Computed values

Calculations on CoAuF5 (space group C2/c) with r2SCAN+U (remark: elastically unstable) yield an elastic stiffness constant C11 of 94.1 GPa, an elastic stiffness constant C12 of -8.7 GPa, an elastic stiffness constant C13 of 21.3 GPa, an elastic stiffness constant C22 of 99.2 GPa, an elastic stiffness constant C23 of -7.0 GPa and an elastic stiffness constant C33 of 104 GPa.
With DFT-r2SCAN, we obtain for DyNiGe₃ (space group #65) an average Bader volume per Dy atom of 16.6 Å³, an average Bader volume per Ni atom of 14.0 Å³ and an average Bader volume per Ge atom of 19.4 Å³.
Calculations on the (0001) face of Fe₁₃Cu₂Si₄ (space group #166) with RPBE yield a RPBE ΔE_ads(*H) of -0.34 eV.
With Meep, on r2SCAN, we obtain for Ta₂CN (space group #123) a wire-grid ER (365 nm) of 11.6 dB and a WGP transmittance T at λ = 365 nm of 56 %.
With GW (G₀W₀@r2SCAN), we obtain for InGaTe₅ (space group #82) (start: r²SCAN) a theoretical E_gap of 1.60 eV.
Calculations on Hg₂BeTe₃ (space group #36) with DFT-HSE06 yield a theoretical min. direct gap of 1.16 eV.
Calculations on KAuH (space group #12) with DFT-r2SCAN yield an E_form of -0.29 eV atom⁻¹.
With B3LYP, we obtain for MgCdSe2 (space group R3m) (-1.2% uniaxial strain along [0001]) a theoretical E_gap of 2.65 eV.
Calculations on a Pnma SrZnO₂(101)/P6₃mc CdS(101̄0) junction with r2SCAN+rVV10 yield an ideal work of separation of 0.824 J m-2, a shortest interatomic distance across the interface of 2.20 Å and an interface dipole Δ of -2.05 eV.
With r2SCAN+U, we obtain for monazite LaCrO₄ an elastic stiffness constant C44 of 39.4 GPa, an elastic stiffness constant C55 of 29.8 GPa, an elastic stiffness constant C66 of 35.7 GPa, an elastic stiffness constant C15 of 4.5 GPa, an elastic stiffness constant C25 of -7.0 GPa and an elastic stiffness constant C35 of -0.2 GPa.
With r2SCAN+rVV10, we obtain for BaSrAuSb (space group #216) a volume of 32.3 Å^3/atom.
With r2SCAN+SOC, we obtain for Sc₄Au₂ZnAl (space group #166) a density of electronic states g(E) within roughly 0.4 eV on either side of the Fermi level of 0.736 states/eV per atom.
Calculations on K₂NpTe₃ (space group #12) with r2SCAN+rVV10 yield a magnetic moment of 0.00 μB per atom.
With DFT-r2SCAN, we obtain for Y6Ir2Ga (space group Immm) an unscreened Drude ħω_p of 1.65 eV, an unscreened plasma energy (minimum over polarisation directions) of 1.57 eV, a lowest bulk plasmon energy of 13.07 eV, a −ε_1/ε_2 at 633 nm of 0.05, a solar absorptance at zero transmittance of 44 % and a daylight transmission at 10 nm thickness of 24 %.
Calculations on Ba₂Pd₆PtP (space group #12) with DFT-r2SCAN yield a principal component of the electric field gradient at the barium site of 2.22 ×10²¹ V/m², a η_Q(Ba) of 0.02, a Ba NQCC (absolute value) of 12.7 MHz, a Ba NQR frequency ν_NQR (highest line) of 6.33 MHz, a principal component of the electric field gradient at the phosphorus site of -4.91 ×10²¹ V/m² and a η_Q(P) of 0.29.
Calculations on YbGa4 (space group C2/m) with DFT-r2SCAN yield a C_abs/V of a small sphere in water (400–700 nm) of 9.2 μm²/μm³ and a C_abs/V of a small sphere in water (700–1350 nm) of 3.7 μm²/μm³.
With optB86b-vdW, we obtain for RbMg₄Sb₃ (space group #123) an E_form of -0.50 eV atom⁻¹.
With DFT-r2SCAN, we obtain for ScZr₄Ti (space group #2) a ρλ product along the least favorable axis of 29.6 ×10⁻¹⁶ Ω m².
Calculations on CdSiP₂ (space group #33) with PET-MAD-S 1.6 (machine-learned potential) yield a lowest Γ-point phonon frequency excluding acoustic modes (imaginary reported as negative) of 57.74 cm-1.
With DFT-r2SCAN, we obtain for Sr₂RhSnO₆ (space group #14) a formation energy relative to the convex hull of 43 meV atom⁻¹, a cohesive energy of the solid of 5.06 eV atom⁻¹, a D_calc of 6.44 g cm⁻³ and an energy of formation including the spin-orbit interaction of -2.124 eV atom⁻¹.
With DFT-r2SCAN, we obtain for Zr₇Ta (space group #225) a real relative permittivity (n² − k²) at 633 nm of -6.5 and an imaginary part of the dielectric constant at a wavelength of 633 nm of 18.
With DFT-r2SCAN, we obtain for Ba₆Nb₂O₁₁ (space group #1) a dominant Raman mode frequency of 751 cm-1, an integrated intensity of the strongest Raman line as a percentage of the total of 8, a Raman scattering efficiency S of the strongest mode of 42 ×10⁻⁹ per cm per sr, a Raman scattering efficiency integrated over the whole spectrum of 500 ×10⁻⁹ per cm per sr and a directionally averaged high-frequency permittivity of 4.04.
With DFT-r2SCAN, we obtain for Pt₂RhIn (space group #119) a Pt-projected spin moment magnitude from a calculation with spin-orbit coupling of 0.00 μB, a Rh-projected spin moment magnitude from a calculation with spin-orbit coupling of 0.00 μB and a net spin magnetic moment including spin–orbit interaction of 0.00 μB per formula unit.
With DFT-r2SCAN, we obtain for CoGaSn (space group C2/m) a Sn 5s orbital occupancy per atom of 1.4, a Sn 5s-band center vs. E_F (occupied states) of -7.37 eV, a Sn 5p orbital occupancy per atom of 2.5 and a Sn 5p-band center vs. E_F (occupied states) of -4.05 eV.
With DFT-r2SCAN, we obtain for TaNi₆Al (space group #123) an ω_p of 2.27 eV, an RMS Fermi velocity of 4.27 ×10⁵ m/s, a resistivity–mean free path product (ρλ) of 44.4 ×10⁻¹⁶ Ω m², a smallest intraband plasma frequency of 2.08 eV, a largest principal value of ω_p of 2.35 eV and a resistivity scaling figure of merit ρλ for the best axis of 41.2 ×10⁻¹⁶ Ω m².
Calculations on Rb2NiFeS4 (space group Fddd) with r2SCAN+rVV10 yield a formation energy relative to the convex hull of 54 meV atom⁻¹, a cohesive energy of the solid of 3.88 eV atom⁻¹ and a D_calc of 3.37 g cm⁻³.
With DFT-r2SCAN, we obtain for Cs2CO3 (space group P21/c) an average second-order on-site IFC of Cs atoms of 38 N/m, an average second-order on-site IFC of C atoms of 837 N/m and an average second-order on-site IFC of O atoms of 342 N/m.
With r2SCAN with HSE06 band edges, we obtain for a vacant Mg site (Va_Mg) in Mg₂OSe (space group #59) (at (0.25, 0.25, 0.17), Wyckoff 2a) (remark: further charges may be stable) a (-2/-1) charge transition level above the VBM of 0.80 eV and a (-2/-1) charge transition level below the CBM of 2.77 eV.
Calculations on ScLaSi₂ (space group #38) with DFT-HSE06 yield a volume of 22.1 Å^3/atom.
Calculations on Ir₄Zn₃Si (space group #139) with DFT-r2SCAN yield a Fermi-level DOS including spin-orbit effects of 0.24 per eV per atom and a cohesive energy per atom with spin-orbit coupling (SOC) of 4.70 eV atom⁻¹.
Calculations on a sheet of Hf3Pt2Se10 (space group C2/m) (2 layers) with HSE06+D3 yield an energy of cleavage of 0.27 J m-2.
With DFT (LDA), we obtain for Ba₂CN₂Cl₂ (space group #12) a conduction-band effective mass of 0.45 m₀.